At the r²SCAN level, rhombohedral Ni3Se2 in R32 shows a net moment of 0.00 μB/formula unit. According to r²SCAN, Sr2CdIrO6 in P21/c has a total magnetic moment per formula unit of 0.00 μB.